Computed values

[HSE06] amorphous lanthanum-oxygen (40 at.% La and 60 at.% O), zirconium-on-lanthanum substitution (remark: this method failed its lab check; a learned potential made the glass; the carrier often lies away from the defect): σ of ε(+1/0) − E_VBM over sites = 0.31 eV, σ of ε(0/-1) − E_VBM over sites = 0.15 eV, σ of ε(+1/-1) − E_VBM over sites = 0.17 eV